First-principles data

Calculations on Au₂YLa₃ (space group Pmc2₁, No. 26) with r2SCAN yield a unit cell volume of 355.1 Å³ and a number of atoms in the cell of 12.
With SevenNet-0 (machine-learned potential), we obtain for ZnSb₂O₆ (zinc antimonate) (space group P4₂/mnm, No. 136) a unit cell volume of 212.5 Å³ and a number of formula units Z of 2.
Calculations on KGeTaO₅ (space group C2/c, No. 15) with r2SCAN yield a unit cell volume of 439.0 Å³ and a number of formula units Z of 4.
Calculations on CrMnP₂ (space group P6₃/mmc, No. 194) with PBEsol yield a unit cell volume (8 atoms) of 95.21 Å³.
With GAM, we obtain for ZnCoHf₄ (space group P4/mmm, No. 123) a unit cell volume (Z = 1) of 114.4 Å³ and a volume per atom of 19.06 Å³.
Calculations on Al₃Ga₂ScN₆ (space group C2/m, No. 12) with PET-OMat-S (machine-learned potential) yield a unit cell volume (Z = 2) of 225.9 Å³ and a volume per atom of 9.415 Å³.
With r2SCAN+D3(BJ), we obtain for MgTe (space group R-3m) a unit cell volume (hexagonal axes, Z = 6) of 393.6 Å³ and a volume per atom of 32.80 Å³.
With HSE06, we obtain for KNaSeO₄ (space group I4̄, No. 82) a unit cell volume (14 atoms) of 291.0 Å³.